{"formula": "BaSrGeO4", "sg": "P2_12_12_1", "xc": "DFT (r2SCAN)", "highest longitudinal piezoelectric constant e [C/m2]": 0.02, "maximum longitudinal piezoelectric coefficient d_33* [pC/N]": 0.4, "max. shear d coefficient [pC/N]": 4.5, "magnitude of the hydrostatic piezoelectric coefficient d_h [pC/N]": 0.0, "largest longitudinal open-circuit electric field per unit uniaxial stress [mV m/N]": 3.2, "(k_t²)_max [%]": 0.0}